Simulation summary

Sn2ZrHfO6 in P4/mmm
functional: MACE-MPA-0 (machine-learned potential)
cell volume V: 144.6 Å³
number of formula units Z: 1

Cu
functional: DFT-r2SCAN
cell volume V (4 atoms): 45.78 Å³

TiCr5Ga2 in P-4m2
functional: DFT-r2SCAN
cell volume V (Z = 1): 99.43 Å³

K2Ba4SbAsO2 in Cmcm
functional: r2SCAN+rVV10
cell volume V: 1170 Å³
number of atoms in the cell: 40
volume per atom: 29.24 Å³

GeC7 in P-43m
functional: DFT (LDA)
cell volume V (8 atoms): 55.68 Å³
volume per atom: 6.960 Å³

BeInGaF4 in Pnma
functional: DFT-r2SCAN
cell volume V: 462.0 Å³
number of formula units Z: 4

Ti2WAl2 in C2/m
functional: EAM (force field)
remark: doubtful: it relaxed to a cell whose proportions differ from the given one's by over 8%
cell volume V: 176.8 Å³
number of atoms in the cell: 10

ordered Ta0.8Nb0.2N in Amm2
functional: CHGNet 0.3.0 (machine-learned potential)
cell volume V (20 atoms): 219.0 Å³

CaO
functional: revPBE+D3(BJ)
cell volume V (Z = 4): 109.0 Å³
volume per atom: 13.63 Å³

Cs2Hg3S4 in Ibam
functional: DFT-PBEsol
cell volume V: 1036 Å³
number of atoms in the cell: 36

LaBi2Sn3O6Br3 in Cm
functional: MACE-MPA-0 (machine-learned potential)
cell volume V (30 atoms): 625.7 Å³

Sr2ThLi2Se5 in C2/m
functional: r2SCAN+SOC
cell volume V (Z = 2): 527.7 Å³

MoTeO6 in Pc
functional: DFT-r2SCAN
cell volume V: 193.3 Å³
number of atoms in the cell: 16

PaV2Ge2C in P4/mmm
functional: DFT-r2SCAN
cell volume V: 89.46 Å³
number of atoms in the cell: 6
volume per atom: 14.91 Å³

ScP2 in P6/mmm
functional: HSE03
cell volume V (3 atoms): 49.77 Å³

In2Al3N3P2 in R3m
functional: DFT-r2SCAN
cell volume V (hexagonal axes, Z = 3): 478.6 Å³
volume per atom: 15.95 Å³